Q: What does r²SCAN give for monoclinic KFeS2 (potassium dithioferrate) [C2/c, no. 15]?
A: The vibrational free energy F_vib at T = 50 K is 34 meV atom⁻¹, the vibrational free energy F_vib at T = 100 K is 30 meV atom⁻¹, the vibrational free energy F_vib at T = 200 K is 10 meV atom⁻¹, the vibrational free energy F_vib at T = 298 K is -20 meV atom⁻¹, the vibrational free energy F_vib at T = 600 K is -155 meV atom⁻¹ and the vibrational free energy F_vib at T = 1000 K is -392 meV atom⁻¹.

Q: What does r²SCAN give for monoclinic LaAs2P [Pm, no. 6]?
A: The vibrational free energy F_vib at T = 50 K is 30 meV atom⁻¹, the vibrational free energy F_vib at T = 100 K is 25 meV atom⁻¹, the vibrational free energy F_vib at T = 200 K is 5 meV atom⁻¹, the vibrational free energy F_vib at T = 298 K is -26 meV atom⁻¹, the vibrational free energy F_vib at T = 600 K is -165 meV atom⁻¹ and the vibrational free energy F_vib at T = 1000 K is -408 meV atom⁻¹.

Task: estimate the r²SCAN result for rhombohedral Ba3AgSbO6 [R-3c, no. 167].
Answer: vibrational free energy F_vib at T = 50 K 46 meV atom⁻¹, vibrational free energy F_vib at T = 100 K 43 meV atom⁻¹, vibrational free energy F_vib at T = 200 K 27 meV atom⁻¹, vibrational free energy F_vib at T = 298 K 1 meV atom⁻¹, vibrational free energy F_vib at T = 600 K -116 meV atom⁻¹ and vibrational free energy F_vib at T = 1000 K -328 meV atom⁻¹

Task: estimate the r²SCAN result for RhB [P63/mmc].
Answer: vibrational free energy F_vib at T = 50 K 61 meV atom⁻¹, vibrational free energy F_vib at T = 100 K 60 meV atom⁻¹, vibrational free energy F_vib at T = 200 K 51 meV atom⁻¹, vibrational free energy F_vib at T = 298 K 34 meV atom⁻¹, vibrational free energy F_vib at T = 600 K -54 meV atom⁻¹ and vibrational free energy F_vib at T = 1000 K -228 meV atom⁻¹

Q: What does r²SCAN give for orthorhombic NaLiSe [Pnma, no. 62]?
A: The vibrational free energy F_vib at T = 50 K is 36 meV atom⁻¹, the vibrational free energy F_vib at T = 100 K is 33 meV atom⁻¹, the vibrational free energy F_vib at T = 200 K is 16 meV atom⁻¹, the vibrational free energy F_vib at T = 298 K is -11 meV atom⁻¹, the vibrational free energy F_vib at T = 600 K is -137 meV atom⁻¹ and the vibrational free energy F_vib at T = 1000 K is -362 meV atom⁻¹.

Task: estimate the r2SCAN+U result for trigonal RbAg2FeV2O8 [P-3, no. 147].
Answer: vibrational free energy F_vib at T = 50 K 60 meV atom⁻¹, vibrational free energy F_vib at T = 100 K 57 meV atom⁻¹, vibrational free energy F_vib at T = 200 K 43 meV atom⁻¹, vibrational free energy F_vib at T = 298 K 21 meV atom⁻¹, vibrational free energy F_vib at T = 600 K -83 meV atom⁻¹ and vibrational free energy F_vib at T = 1000 K -278 meV atom⁻¹

Task: estimate the r²SCAN result for orthorhombic Mn2CoSb [Imm2, no. 44].
Answer: vibrational free energy F_vib at T = 50 K 27 meV atom⁻¹, vibrational free energy F_vib at T = 100 K 22 meV atom⁻¹, vibrational free energy F_vib at T = 200 K 1 meV atom⁻¹, vibrational free energy F_vib at T = 298 K -31 meV atom⁻¹, vibrational free energy F_vib at T = 600 K -174 meV atom⁻¹ and vibrational free energy F_vib at T = 1000 K -424 meV atom⁻¹

Q: What does r2SCAN+rVV10 give for monoclinic C6H4Cl2MnN2 [P21/c, no. 14]?
A: The vibrational free energy F_vib at T = 50 K is 166 meV atom⁻¹, the vibrational free energy F_vib at T = 100 K is 164 meV atom⁻¹, the vibrational free energy F_vib at T = 200 K is 155 meV atom⁻¹, the vibrational free energy F_vib at T = 298 K is 140 meV atom⁻¹, the vibrational free energy F_vib at T = 600 K is 72 meV atom⁻¹ and the vibrational free energy F_vib at T = 1000 K is -61 meV atom⁻¹.

Q: What does r²SCAN give for monoclinic Ag3GeSe2S2 [C2, no. 5]?
A: The vibrational free energy F_vib at T = 50 K is 26 meV atom⁻¹, the vibrational free energy F_vib at T = 100 K is 19 meV atom⁻¹, the vibrational free energy F_vib at T = 200 K is -8 meV atom⁻¹, the vibrational free energy F_vib at T = 298 K is -45 meV atom⁻¹, the vibrational free energy F_vib at T = 600 K is -203 meV atom⁻¹ and the vibrational free energy F_vib at T = 1000 K is -472 meV atom⁻¹.

Task: estimate the r²SCAN result for monoclinic Ba4Ir3O10 [P21/c, no. 14].
Answer: vibrational free energy F_vib at T = 50 K 53 meV atom⁻¹, vibrational free energy F_vib at T = 100 K 50 meV atom⁻¹, vibrational free energy F_vib at T = 200 K 35 meV atom⁻¹, vibrational free energy F_vib at T = 298 K 13 meV atom⁻¹, vibrational free energy F_vib at T = 600 K -95 meV atom⁻¹ and vibrational free energy F_vib at T = 1000 K -295 meV atom⁻¹

Q: What does r²SCAN give for hexagonal Na3Ba2B6O12F [P63/m, no. 176]?
A: The vibrational free energy F_vib at T = 50 K is 97 meV atom⁻¹, the vibrational free energy F_vib at T = 100 K is 95 meV atom⁻¹, the vibrational free energy F_vib at T = 200 K is 85 meV atom⁻¹, the vibrational free energy F_vib at T = 298 K is 69 meV atom⁻¹, the vibrational free energy F_vib at T = 600 K is -11 meV atom⁻¹ and the vibrational free energy F_vib at T = 1000 K is -168 meV atom⁻¹.

Q: What does r²SCAN give for hexagonal diamond silicon [P63/mmc, no. 194]?
A: The vibrational free energy F_vib at T = 50 K is 62 meV atom⁻¹, the vibrational free energy F_vib at T = 100 K is 61 meV atom⁻¹, the vibrational free energy F_vib at T = 200 K is 53 meV atom⁻¹, the vibrational free energy F_vib at T = 298 K is 38 meV atom⁻¹, the vibrational free energy F_vib at T = 600 K is -47 meV atom⁻¹ and the vibrational free energy F_vib at T = 1000 K is -216 meV atom⁻¹.

Task: estimate the r2SCAN+rVV10 result for tetragonal Ag2HgSiTe4 [I-42m, no. 121].
Answer: vibrational free energy F_vib at T = 50 K 20 meV atom⁻¹, vibrational free energy F_vib at T = 100 K 11 meV atom⁻¹, vibrational free energy F_vib at T = 200 K -21 meV atom⁻¹, vibrational free energy F_vib at T = 298 K -64 meV atom⁻¹, vibrational free energy F_vib at T = 600 K -240 meV atom⁻¹ and vibrational free energy F_vib at T = 1000 K -533 meV atom⁻¹

Q: What does r²SCAN give for tetragonal Ba3Hf2O7 [I4/mmm, no. 139]?
A: The vibrational free energy F_vib at T = 50 K is 49 meV atom⁻¹, the vibrational free energy F_vib at T = 100 K is 46 meV atom⁻¹, the vibrational free energy F_vib at T = 200 K is 31 meV atom⁻¹, the vibrational free energy F_vib at T = 298 K is 8 meV atom⁻¹, the vibrational free energy F_vib at T = 600 K is -104 meV atom⁻¹ and the vibrational free energy F_vib at T = 1000 K is -310 meV atom⁻¹.

Task: estimate the r²SCAN result for hexagonal Nd3UO6Cl3 [P63/m, no. 176].
Answer: vibrational free energy F_vib at T = 50 K 48 meV atom⁻¹, vibrational free energy F_vib at T = 100 K 46 meV atom⁻¹, vibrational free energy F_vib at T = 200 K 31 meV atom⁻¹, vibrational free energy F_vib at T = 298 K 8 meV atom⁻¹, vibrational free energy F_vib at T = 600 K -103 meV atom⁻¹ and vibrational free energy F_vib at T = 1000 K -307 meV atom⁻¹

Q: What does r²SCAN give for rhombohedral Ag6ZnF12 [R-3, no. 148]?
A: The vibrational free energy F_vib at T = 50 K is 34 meV atom⁻¹, the vibrational free energy F_vib at T = 100 K is 30 meV atom⁻¹, the vibrational free energy F_vib at T = 200 K is 11 meV atom⁻¹, the vibrational free energy F_vib at T = 298 K is -19 meV atom⁻¹, the vibrational free energy F_vib at T = 600 K is -151 meV atom⁻¹ and the vibrational free energy F_vib at T = 1000 K is -385 meV atom⁻¹.